First-principles data

defect chalcopyrite Ga2ZnTe4 (No. 82) | G0W0 with spin-orbit coupling | calculated E_gap: 1.81 eV [measured: band gap 1.35 eV (defect chalcopyrite, 298 K)]
AgRuZrSc (No. 99), v_Zr^{×}, 32-atom cell, μ_i = μ_i(pure element) | PET-OMat-S (machine-learned potential) | energy of formation: 1.77 eV
ScAgP2S6 (No. 163), n-type carriers | r²SCAN + SOC | thermoelectric power at 900 K and a carrier density of 1e+18 cm⁻³: -800 uV/K | thermoelectric power at 900 K and a carrier density of 1e+19 cm⁻³: -601 uV/K | thermoelectric power at 900 K and a carrier density of 1e+20 cm⁻³: -402 uV/K | thermoelectric power at 900 K and a carrier density of 1e+21 cm⁻³: -201 uV/K
InHf2ScN (No. 123) | r2SCAN | absolute value of the nuclear quadrupole coupling constant of hafnium: 3484 MHz | highest pure quadrupole resonance frequency of hafnium: 737 MHz | principal EFG component V_zz at the In site: -0.17 ×10²¹ V/m² | (V_xx − V_yy)/V_zz at the In site: 0.00 | absolute value of the nuclear quadrupole coupling constant of indium: 3.21 MHz | highest pure quadrupole resonance frequency of indium: 0.535 MHz
InAgY2 (No. 225) | r2SCAN | temperature coefficient of resistivity at room temperature: 0.34 % per K | specific electrical resistance at 77 K: 13 μΩ·cm | electrical resistivity ρ at room temperature of a 8 nm wire oriented along the most favourable of the three axes: 74 μΩ·cm | current-weighted carrier mean free path ℓ (300 K): 4.5 nm | Drude momentum relaxation time at room temperature: 9.9 fs | electronic thermal conductivity from the Wiedemann–Franz law at room temperature: 13 W/(m K)
MgVBr6 (R-3), -3% biaxial strain in the (0001) plane | HSEsol (remark: doubtful: the run may have ended in a false, metastable or unconverged electronic or spin state) | calculated E_gap: 0.00 eV
Ru3ZrSc2Ge3 (No. 38) | r2SCAN | resistivity–mean free path product along the worst axis: 122 ×10⁻¹⁶ Ω m² | spin polarization of the current: 4 %
(116)-oriented In2CuPSe2 surface (No. 119), Se termination above CuIn2P | r²SCAN+rVV10 | surface relaxation Δz of the outer Se atoms (relative to the slab center, outward positive): 0.04 Å
C8H20O4P2Se5 (No. 2) | r²SCAN+rVV10 | average atomic basin volume of carbon from Bader analysis: 9.2 Å³ | average atomic basin volume of hydrogen from Bader analysis: 7.0 Å³ | average atomic basin volume of phosphorus from Bader analysis: 9.1 Å³ | average atomic basin volume of oxygen from Bader analysis: 14.3 Å³ | average atomic basin volume of selenium from Bader analysis: 34.3 Å³
Al3Cu4 (No. 148) | r2SCAN | C_abs/V of a small sphere in water (400–700 nm): 9.4 μm²/μm³ | C_abs/V of a small sphere in water (700–1350 nm): 4.5 μm²/μm³
double perovskite PtZnLa2O6, Li_Zn | r²SCAN with HSE06 band edges (remark: further charges may be stable) | PL FWHM (300 K, electron capture, initial charge 0): 0.51 eV
ZnCuRbF6 (No. 74) | r2SCAN | ΔE to next VB (same spin): 0.00 eV
Pnma SrHfO3(001) on F-43m SiGe(110) | r²SCAN+rVV10 with HSE06 band edges | valence band offset of SrHfO3 with respect to SiGe: -4.16 eV | conduction band offset of SrHfO3 with respect to SiGe: 0.579 eV
ZrSnB2O6 (No. 148) | r2SCAN | absolute value of the nuclear quadrupole coupling constant of oxygen: 3.25 MHz | highest pure quadrupole resonance frequency of oxygen: 0.874 MHz
CrLaAsO (No. 129) | r2SCAN | net spin moment: 0.00 Bohr magnetons per atom
PbTiO3(100) [P4mm] with a Bi2O2S(011) [Pnnm] overlayer | r²SCAN+rVV10 with HSE06 band edges | valence band offset of Bi2O2S with respect to PbTiO3: 0.19 eV
La2Se3O9 (No. 62), N_O, Wyckoff 8d, x = 0.07, y = 0.04, z = 0.85 | HSE06 | (3+/2+) thermodynamic transition level above the valence band edge: 0.49 eV | (3+/2+) thermodynamic transition level below the conduction band edge: 4.56 eV | (2+/+) thermodynamic transition level above the valence band edge: 1.19 eV | (2+/+) thermodynamic transition level below the conduction band edge: 3.87 eV | (+/−) thermodynamic transition level above the valence band edge: 1.94 eV | (+/−) thermodynamic transition level below the conduction band edge: 3.11 eV
AlWMo2 (No. 225) | EAM (force field) | lowest zone-centre optic mode frequency (negative when imaginary): 161.7 cm^-1
Ga3NiMg2 (No. 63) | r2SCAN | calculated E_gap: 0.00 eV
Ga2MgBa2P4 (No. 12), v_P, 4i, frac. coords. 0.48 0 0.23, growth conditions minimizing the defect's E_form | r²SCAN with HSE06 band edges (remark: further charges may be stable) | ΔE_f(q = +3) with the Fermi energy at the VBM: -0.78 eV | ΔE_f(q = +1) with the Fermi energy at the VBM: -0.14 eV
CaCu6Sb2 (P4/mmm) | r2SCAN | calculated SOC-corrected band gap: 0.00 eV
In3Pt4Sr2 (No. 64) | r2SCAN | reflectivity for light of wavelength 450 nm: 48 % | reflectivity for light of wavelength 550 nm: 53 % | reflectivity for light of wavelength 633 nm: 61 % | reflectivity for light of wavelength 650 nm: 62 %
ordered ScZr0.5Ti0.5Co2 (No. 123), +2.4% (100) biaxial strain | PBEsol+DMFT | largest screened d-shell local moment in the paramagnetic phase: 0.436 μ_B | largest instantaneous d-shell magnetic moment: 1.628 μ_B | mass enhancement m*/m: 1.731
InAuPd4 (No. 12) | r2SCAN | interband ε_2 at 0.5 eV: 33 | interband ε_2 at 0.75 eV: 28 | interband ε_2 at 1 eV: 27 | interband ε_2 at 1.25 eV: 23 | interband ε_2 at 1.5 eV: 19 | interband ε_2 at 2 eV: 15
(110)-oriented ZnFe8 surface (No. 139), thickness t = 11.9 Å | r2SCAN | average nearest-neighbor distance: 2.465 Å | separation of the film's two opposite outermost atomic planes: 10.18 Å | shortest interatomic distance d_min: 2.442 Å
ordered Hf0.5Ti1.5CN (No. 166) | LDA (remark: doubtful: it includes the strain energy of another functional's geometry) | formation energy: -1.55 eV per atom
InFe2Hf2 (No. 127) | TM | mean density of states in a window of roughly ±0.2 eV centred on E_F: 0.736 states/eV per atom | spin polarization P close to the Fermi level: -5.39 % | largest on-site spin moment: 1.710 μ_B
AuSc3Si3 (No. 62) | r2SCAN | average atomic basin volume of scandium from Bader analysis: 11.7 Å³ | average atomic basin volume of gold from Bader analysis: 25.3 Å³ | average atomic basin volume of silicon from Bader analysis: 21.1 Å³
GaSr2BaO4F (No. 140) | HSE06 | calculated E_gap: 5.74 eV
MgBi2 (C2/m) | r²SCAN+rVV10 | bare intraband plasma frequency ħω_p: 6.53 eV | lowest principal unscreened plasma frequency: 4.65 eV | lowest-energy plasmon: 12.85 eV | plasmonic FOM (−Re ε/Im ε) at 633 nm: 0.50 | solar-weighted absorptance of an optically thick sample: 31 % | daylight transmittance of a 10 nm film: 25 %
Al5O9B (No. 36) | r2SCAN | highest LO frequency of the IR-active modes: 1440 cm^-1
PbIn2CaCl6 (No. 146), In_i^{×}, supercell size: 30 atoms | PBEsol (remark: doubtful: the moment doesn't fit the electron count, so bands are partly filled on this k-mesh) | cell spin magnetic moment: 0.556 μ_B | largest on-site spin moment: 0.078 μ_B